Computed values

Formula	Symmetry	Functional	Remark	Result
trigonal Y<sub>2</sub>Pt<sub>3</sub>PdAl<sub>2</sub>	P3m1, trigonal	AM05	-	cell volume (8 atoms) 145.6 Å³
orthorhombic La<sub>2</sub>RhAu	Amm2, orthorhombic	r2SCAN	-	cell volume (Z = 2) 205.9 Å³
rhombohedral Zr<sub>3</sub>B<sub>4</sub>N	R-3m, rhombohedral	PBEsol	-	cell volume (hexagonal axes) 252.7 Å³; number of formula units Z 3
monoclinic Na<sub>2</sub>Li<sub>2</sub>ZrSe<sub>4</sub>	C2/m, monoclinic	r2SCAN	-	cell volume 402.1 Å³; number of atoms in the cell 18; volume per atom 22.34 Å³
tetragonal ScMgZr<sub>2</sub>N	P4/mmm, tetragonal	r2SCAN	-	cell volume (5 atoms) 91.60 Å³; volume per atom 18.32 Å³
Cd4STe3	Pmn21	r2SCAN	-	cell volume 520.4 Å³; number of formula units Z 2
Mg2Hg2Se3Te	R3m	PBEsol	-	cell volume (hexagonal axes) 697.3 Å³; number of formula units Z 3
rhombohedral Pb<sub>3</sub>Sn<sub>2</sub>S<sub>2</sub>Te<sub>3</sub>	R3m, rhombohedral	PET-OMat-S (machine-learned potential)	-	cell volume (hexagonal axes) 929.5 Å³; number of atoms in the cell 30; volume per atom 30.98 Å³
orthorhombic Y<sub>12</sub>MgCo<sub>35</sub>B<sub>24</sub>	Cmmm, orthorhombic	r2SCAN	-	cell volume (144 atoms) 1565 Å³
FeSiO4	Cmcm	r²SCAN+U	-	cell volume (Z = 4) 251.3 Å³; volume per atom 10.47 Å³
triclinic CsK<sub>3</sub>H<sub>4</sub>O<sub>4</sub>	P1, triclinic	PBEsol	doubtful: it relaxed to a cell whose proportions differ from the given one's by over 8%	cell volume 174.3 Å³; number of formula units Z 1; volume per atom 14.52 Å³
trigonal KIrS<sub>2</sub>	P-3m1, trigonal	PBEsol	-	cell volume 79.67 Å³; number of atoms in the cell 4
orthorhombic Ti<sub>2</sub>IrNiSi<sub>2</sub>	Pmn2<sub>1</sub>, orthorhombic	PBEsol	-	cell volume 163.3 Å³; number of atoms in the cell 12
Sc4AlN5	C2/m	r2SCAN	-	cell volume 216.0 Å³; number of formula units Z 2; volume per atom 10.80 Å³
tetragonal Ca<sub>2</sub>ScTaO<sub>6</sub>	P4/mmm, tetragonal	PBEsol	-	cell volume (Z = 1) 127.6 Å³; volume per atom 12.76 Å³
tetragonal Rh<sub>3</sub>Pt	I4/mmm, tetragonal	PET-OMat-S (machine-learned potential)	-	cell volume 115.3 Å³; number of atoms in the cell 8
tetragonal Ir<sub>3</sub>Pt	P4/mmm, tetragonal	vdW-DF-C09	-	cell volume 57.55 Å³; number of formula units Z 1
MoMnPt2	P4/mmm	r2SCAN	-	cell volume (4 atoms) 59.80 Å³
TaPdS2	P-6m2	OFR2	-	cell volume 70.03 Å³; number of atoms in the cell 4
tetragonal Li<sub>2</sub>ZnAlSi<sub>2</sub>	P-4m2, tetragonal	r2SCAN	-	cell volume (Z = 1) 101.2 Å³
tetragonal Ca<sub>2</sub>Pd<sub>2</sub>Bi	P4/mbm, tetragonal	r2SCAN	-	cell volume (10 atoms) 230.1 Å³
MgSnSi2O6	C2/c	r2SCAN	-	cell volume (Z = 4) 467.6 Å³; volume per atom 11.69 Å³
rhombohedral Cs<sub>2</sub>RbTaO<sub>4</sub>	R-3, rhombohedral	PBE0	-	cell volume (hexagonal axes, 144 atoms) 3734 Å³
orthorhombic ZrNbMo<sub>2</sub>Si<sub>2</sub>	Pmn2<sub>1</sub>, orthorhombic	r²SCAN+D3(BJ)-ATM	-	cell volume 192.1 Å³; number of formula units Z 2